Calculated properties

crystal, space group, system, functional, remark, result, expt.
IrCaO₄, P2₁/c, "(010) slab, 10.3 Å thick layer", r2SCAN+D3(BJ)-ATM, -, max. atomic spin moment ms 0.798 Bohr magnetons, -
FeCuO₂, P6₃/mmc, ↑↑↓↓, AM05+U, doubtful: it relaxed to a cell whose proportions differ from the given one's by over 8%, max. atomic spin moment ms 4.363 Bohr magnetons; total energy with respect to the ferromagnetically initialised state -3.019 meV per Fe atom, "FeCuO2 (delafosite, R-3m): ordered moment 4.4 μB (for Fe)"
A-type Gd₂O₃, -, (101̄0) plane strained biaxially by +0.5%, optB86b-vdW+U+SOC, -, max. atomic spin moment ms 6.801 Bohr magnetons; largest magnitude of the atomic orbital moment μL 0.008 Bohr magnetons, -
Mn2GeO4, -, "(010) film, about 14 Å thick, with Mg for the outermost Mn", r2SCAN meta-GGA, -, max. atomic spin moment ms 4.316 Bohr magnetons, -
AgTiF₆, P1̄, -, HSE06 hybrid DFT, -, max. atomic spin moment ms 0.710 Bohr magnetons, -
VCaRbI₂Cl₄, C2, moments aligned ferromagnetically, DFT (PBEsol), -, max. atomic spin moment ms 1.855 Bohr magnetons, -
α-TeVO₄, P2₁/c, "(001) slab, 6.0 Å thick layer", r2SCAN meta-GGA, -, max. atomic spin moment ms 0.764 Bohr magnetons, -
alpha-O, -, "uniaxial [010] strain of +2%, laterally clamped", r2SCAN+D3(BJ), -, max. atomic spin moment ms 0.659 Bohr magnetons, -